Computed values

RPA on RPBE's orbitals, for r2SCAN's lowest face run on TiCdAl2 in P4/mmm finished: γ_RPA = 1.34 J/m2
RPA on RPBE's orbitals, for r2SCAN's lowest face run on Sc2SiTe in R-3m finished: γ_RPA = 0.80 J/m2